At the r2SCAN level, SrLaZnIn (#216) shows a dNN(La–Zn) of 3.40 Å, a dNN(Sr–In) of 3.40 Å and a dNN(Sr–Zn) of 3.40 Å.
At the r2SCAN+rVV10 level, CsGa2Bi2 (I4/mmm) shows a magnitude of CQ(Ga) of 8.56 MHz, a Ga NQR frequency ν_NQR (highest line) of 4.28 MHz, a bismuth electric field gradient (Vzz) of -16.7 ×10²¹ V/m², an asymmetry parameter of the electric field gradient at Bi of 0.00, a magnitude of CQ(Bi) of 171 MHz and a Bi NQR frequency ν_NQR (highest line) of 28.5 MHz.
According to r2SCAN, Ag2InAlTe4 (#31) has a volumetric mass density of 5.57 g/cm³, a ΔE vs. competing phases of 11 meV/atom and a cohesive energy per atom of 3.00 eV/atom.
At the r2SCAN+rVV10 with HSE06 band edges level, Li on Cd's site in chalcopyrite CdGeAs2 (I-42d) shows a (0/1−) acceptor level above the valence band of 0.01 eV and a (0/1−) acceptor level below the conduction band of 0.51 eV.